Computed values

SevenNet-l3i5 (machine-learned potential) run on TiTaRu2 (space group P4/mmm) (remark: without LO-TO splitting) finished: highest phonon wavenumber at q = 0 (without LO–TO splitting) = 208 cm⁻¹
r2SCAN run on NaCl-type yttrium monosulfide, +2% strain along [110], no Poisson relaxation (remark: without LO-TO splitting) finished: highest phonon wavenumber at q = 0 (without LO–TO splitting) = 291 cm⁻¹
r²SCAN+rVV10 run on tetragonal Tl₃HgBr₅ (space group P4/mmm, tetragonal) (remark: without LO-TO splitting) finished: highest phonon wavenumber at q = 0 (without LO–TO splitting) = 204 cm⁻¹
r2SCAN run on monoclinic vanadium antimonate (VSbO₄) (space group C2/c, monoclinic) (remark: without LO-TO splitting) finished: highest phonon wavenumber at q = 0 (without LO–TO splitting) = 950 cm⁻¹